Calculated properties

Crystal & Symmetry & System & Theory & Work function [eV] \\
\hline
(10$\bar{1}$1)-oriented BaCaAu$_2$In$_2$ surface & P$\bar{3}$m1 & Au-terminated, with In beneath & r²SCAN & 3.52 \\
NiAgCu4 & P-3m1 & (10-10) surface, 9.0 Å film & vdW-DF-C09 & 4.66 \\
(110)-oriented MgAgSn surface & F$\bar{4}$3m & 9.1 Å thick film & r²SCAN+SOC & 4.39 \\
(001)-oriented Pd$_7$Se$_4$ surface & P2$_1$2$_1$2 & - & r²SCAN & 5.10 \\
(010)-oriented Sc$_5$AsS$_4$ surface & Immm & - & r²SCAN & 2.85 \\
(111)-oriented La$_2$Cu$_3$Ga surface & Fmmm & CuGa-terminated, with 2 La beneath & r²SCAN & 3.50 \\
Zr3SbN & Cmcm & (131) surface & r²SCAN & 3.62 \\
(100)-oriented WCr$_5$ surface & C2/m & 8.6 Å thick film & AM05 & 3.87 \\
Hf2Ta2Al3 & P6/mmm & (20-21) surface & r²SCAN & 3.90 \\
(001)-oriented NbSi surface & P2$_1$3 & 7.5 Å thick film & GGA-PBEsol & 4.07 \\
(101)-oriented Ta$_3$WRu$_2$ surface & P4/mmm & 9.0 Å thick film & HISS & 4.32 \\
(11$\bar{2}$6)-oriented Zr$_2$TaB$_6$ surface & P6/mmm & - & r²SCAN & 3.99 \\
Cr3RhN & Pm-3m & (111) surface, ending in half a plane of N over Cr3Rh & r²SCAN & 4.88 \\
Hf2N & Pnnm & (101) surface & r²SCAN & 3.17 \\
BaMgSi & P4/nmm & (001) surface & r²SCAN & 1.58 \\
MoSi2-type FeAl2 & I4/mmm & (001) surface & r²SCAN & 3.32 \\
Al2Ti4N3 & P-3m1 & (01-12) surface & r²SCAN & 3.38 \\
(113)-oriented Pd$_5$Cu$_2$Ga surface & P4/mmm & - & r²SCAN & 4.76 \\
(010)-oriented Sc$_3$Te surface & Cmcm & Te-terminated, with 2 Sc beneath & r²SCAN & 3.74 \\
Ti$_4$PtZn & - & (101)-oriented film, approximately 9 Å thick & HSE & 3.14 \\
(001)-oriented Ba$_2$NiO$_4$ surface & I4/mmm & 12.9 Å thick film & LDA & 3.32 \\
(112)-oriented TiAl3-type TaGa$_3$ surface & - & TaGa$_3$-terminated, with TaGa$_3$ beneath & r²SCAN & 4.41 \\
ZrFeSb & F-43m & (210) surface & r²SCAN & 3.77 \\
(10$\bar{1}$0)-oriented ordered PdIn$_{0.5}$Ga$_{0.5}$ surface & P6$_3$/mmc & - & r²SCAN & 4.11 \\